Simulation summary

When Nd2ThSi4 [Immm] is calculated with r2SCAN, the cell volume (Z = 2) is 314.4 Å³ and the volume per atom is 22.46 Å³.
We ran r2SCAN on Sc6In4GaSn [I4/mmm, no. 139] and found that its cell volume (24 atoms) is 521.1 Å³.
When Hf4Ta2CN5 [P-3m1] is calculated with PET-OMAD-S (machine-learned potential), the cell volume is 134.0 Å³ and the number of atoms in the cell is 12.
When L10 CoPt [P4/mmm, no. 123] is calculated with MS2, the cell volume (2 atoms) is 26.67 Å³.